We ran r2SCAN with HSE06's shift on glassy (In2O3)0.613(ZnO)0.387 (remark: a learned potential made the glass) and found that its refractive index at 633 nm is 2.162.
When glassy (In2O3)0.254(ZnO)0.507(Ga2O3)0.239 is calculated with r2SCAN with HSE06's shift (remark: a learned potential made the glass), the refractive index at 633 nm is 2.033.
We ran r2SCAN with HSE06's shift on glassy 59.5Ga2O3·20.7In2O3·19.8SiO2 (remark: a learned potential made the glass) and found that its refractive index at 633 nm is 1.888.
We ran r2SCAN with HSE06's shift on glassy 66.3SnO2·13Ga2O3·15.4ZnO·5.3In2O3 (remark: a learned potential made the glass) and found that its refractive index at 633 nm is 2.057.